Ba4MgSn3O12 (Im-3m) / DFT-r2SCAN / quadrupole asymmetry parameter for tin 0.00